[PET-OMAD-S (machine-learned potential)] ordered Sc0.6In0.4N [R-3m, No. 166]: compression modulus = 190 GPa
[DFT (r2SCAN)] SrBiO2Cl [Cmcm, No. 63]: compression modulus = 46 GPa
[DFT (r2SCAN)] La2IrS5 [Pbam, No. 55]: compression modulus = 82 GPa
[DFT (r2SCAN)] Sr2PdAg3 [Pmm2]: compression modulus = 46 GPa